First-principles data

Task: estimate the HSE06 result for monoclinic NaBe2(BO3)F2 (NBBF) (C2).
Answer: electronic contribution to the dielectric constant 2.10, refr. index 1.45, birefringence Δn 0.090, optical reflectivity at photon energies below Eg 0.033 and high-frequency polarizability α∞ 6.02 Å³ per formula unit

Q: What does r2SCAN give for monoclinic Ca2Rh2Sb (C2/c)?
A: The ε″ (interband, 0.5 eV) is 44, the ε″ (interband, 0.75 eV) is 33, the ε″ (interband, 1 eV) is 29, the ε″ (interband, 1.25 eV) is 25, the ε″ (interband, 1.5 eV) is 24 and the ε″ (interband, 2 eV) is 15.

Q: What does r2SCAN give for La2RhZn4Ga3 (P-4m2)?
A: The bare Drude plasma energy is 4.03 eV, the lowest bare plasma energy over all polarisations is 3.56 eV, the energy of the lowest plasmon mode is 13.17 eV, the −Re(ε)/Im(ε) at a wavelength of 633 nm is 0.31, the solar absorptance of an opaque sample is 39 % and the luminous transmittance of a 10 nm thick film is 24 %.

Task: estimate the r2SCAN result for tetragonal Au3FeSc4 (P4/mmm).
Answer: μ_0M_s 0.079 T and spin polarisation at the Fermi level -24 %

Task: estimate the PBEsol result for rhombohedral Ba2H3In3Sn3Sr (R3).
Answer: median photon energy of the optical transitions 2.218 eV

Task: estimate the r2SCAN+rVV10 result for triclinic C10H6Br2O2S3 (P-1).
Answer: E_hull 294 meV atom⁻¹, cohesion energy 4.80 eV per atom and density 2.24 g/cm³

Q: What does r2SCAN give for hexagonal Ga2Pt3Yb (P6/mmm)?
A: The reflectivity at 450 nm is 66 %, the reflectivity at 550 nm is 61 %, the reflectivity at 633 nm is 63 % and the reflectivity at 650 nm is 64 %.

Q: What does r2SCAN give for TiNiRuRh (Pmmm)?
A: The main component Vzz of the EFG tensor at Rh is -4.38 ×10²¹ V/m² and the Rh quadrupolar asymmetry parameter ηQ is 0.37.

Task: estimate the r2SCAN+U+rVV10 result for Cs3Ti2Cl9 (P63/mmc).
Answer: magnetic moment 0.00 μB per atom

Q: What does an estimate of Ce³⁺'s light (r2SCAN+U ΔSCF and a learned potential's force constants, scaled to measurement) give for Y2HfO5 (Cmcm)?
A: The estimated Eem (Ce³⁺, 5d→4f) is 2.58 eV.

Q: What does r2SCAN+rVV10 give for monoclinic Cs2SSe2Si (C2/m)?
A: The rigidity modulus is 7.4 GPa, the modulus of elasticity in tension is 19.3 GPa, the ν is 0.31, the density is 3.80 g/cm³, the incompressibility K is 16.4 GPa and the universal anisotropy factor AU is 3.3.

Q: What does r2SCAN with HSE06 band edges give for an oxygen atom occupying a nitrogen lattice site (ON) in trigonal CaMg2N2 (calcium magnesium nitride) (P-3m1)?
A: The (+/0) donor level above the valence band is 3.24 eV and the (+/0) donor level below the conduction band is 0.02 eV.

Q: What does HSE06+SOC give for monoclinic Ag2CdSe3SiTe (Cm)?
A: The electrical conductivity per relaxation time σ/τ of the undoped material in its most conductive direction at 900 K is 0.0060 ×10¹⁸ per Ω m s, the σ2/τ (undoped, 900 K) is 0.0043 ×10¹⁸ per Ω m s and the undoped electrical conductivity normalised by relaxation time τ (third principal axis, 900 K) is 0.0040 ×10¹⁸ per Ω m s.

Q: What does r2SCAN+rVV10 with HSE06 band edges give for hexagonal silver aluminate (10-10)/tetragonal Ga2AsP(100) [zincblende (110)]?
A: The Ev(film) - Ev(substrate) is -2.13 eV and the Ec(film) - Ec(substrate) is -1.01 eV.

Q: What does r2SCAN give for trigonal AgO6Te2 (P-31m)?
A: The bare Drude plasma energy is 2.38 eV, the lowest bare plasma energy over all polarisations is 1.02 eV, the energy of the lowest plasmon mode is 1.32 eV, the onset of interband transitions is 1.05 eV, the width of the transparency window above the plasmon is 0.50 eV and the solar absorptance of an opaque sample is 79 %.

Task: estimate the r2SCAN+rVV10 result for CsNiCl3-type cesium cadmium bromide.
Answer: energy separation between the two highest valence bands 0.00 eV

Task: estimate the r2SCAN+rVV10 with HSE06 band edges result for rhombohedral RbDyO2(10-14)/cubic cadmium selenide (110) (remark: 4f levels left out).
Answer: Ev(film) - Ev(substrate) -0.85 eV and Ec(film) - Ec(substrate) 2.79 eV

Q: What does r2SCAN give for tetragonal SbScSe (P4/nmm)?
A: The perceptual lightness L* is 70, the CIELAB a* is -4, the colour coordinate b* is 6 and the C* (CIELAB color) is 7.

Task: estimate the r2SCAN result for tetragonal C5Y3 (P4/mmm).
Answer: average partial charge on yttrium by Bader partitioning 1.86 e and average partial charge on carbon by Bader partitioning -1.12 e

Q: What does r2SCAN+U give for cubic CoAl2O4 (cobalt aluminate) (Fd-3m)?
A: The rms atomic displacement of cobalt per Cartesian direction at 298 K is 0.063 Å, the rms atomic displacement of aluminum per Cartesian direction at 298 K is 0.058 Å and the rms atomic displacement of oxygen per Cartesian direction at 298 K is 0.063 Å.

Task: estimate the r2SCAN result for PdAuF6 (P-1).
Answer: E_hull 53 meV atom⁻¹, cohesion energy 2.86 eV per atom, density 6.35 g/cm³ and DFT+SOC formation energy -1.272 eV per atom

Q: What does r2SCAN+U give for thortveitite-type chromium(II) diphosphate?
A: The average atomic basin volume of chromium from Bader analysis is 11.6 Å^3, the average atomic basin volume of phosphorus from Bader analysis is 2.7 Å^3 and the average atomic basin volume of oxygen from Bader analysis is 14.4 Å^3.

Task: estimate the r2SCAN result for tetragonal AgCo (P4/nmm) (remark: doubtful: it relaxed to a cell whose proportions differ from the given one's by over 8%).
Answer: bulk modulus K 129 GPa

Q: What does r2SCAN give for SrCrN3 (Cmcm)?
A: The magnetic moment is 0.20 μB per atom.

Task: estimate the r2SCAN result for hexagonal Bi2CoHf6 (P-62m).
Answer: ε″ (interband, 0.5 eV) 37, ε″ (interband, 0.75 eV) 31, ε″ (interband, 1 eV) 26, ε″ (interband, 1.25 eV) 28, ε″ (interband, 1.5 eV) 27 and ε″ (interband, 2 eV) 19

Q: What does r2SCAN+rVV10 give for orthorhombic Ag2GeS3(100) on top of monoclinic niobium pentoxide (001)?
A: The work of separation (WoS) is 0.226 J/m², the closest atomic contact across the interface is 2.51 Å and the interfacial dipole shift is 0.0138 eV.

Task: estimate the r2SCAN+D3(BJ) result for a silicon atom occupying a sulfur lattice site (SiS) (site 3 of 4) in 6R-tantalum disulfide (1 in every 16 substituted).
Answer: substitution energy 4.18 eV

Q: What does the learned potential PET-MAD, at its own relaxed structure and not DFT's give for orthorhombic Ba2C3 (Immm)?
A: The volume V after geometry optimisation with a machine-learned force field is 23.10 Å³/atom, the formation energy ΔEf with structures relaxed and evaluated by a machine-learned interatomic potential is -0.171 eV per atom and the MLIP energy above competing phases (MLIP-relaxed structures) is -60 meV atom⁻¹.

Task: estimate the r2SCAN+rVV10 result for triclinic C8H24N4O20P4 (P-1).
Answer: formation energy -1.08 eV per atom

Task: estimate the r2SCAN+rVV10 result for monoclinic Cl6HfPu (C2/m).
Answer: formation energy -2.22 eV per atom

Q: What does r2SCAN+U give for GaTaO4 (I41md)?
A: The formation energy is -2.75 eV per atom.

Q: What does PBEsol give for hexagonal Co4NbTa (P63mc) (ISPIN = 1) (remark: doubtful)?
A: The c-axis lattice parameter is 7.657 Å.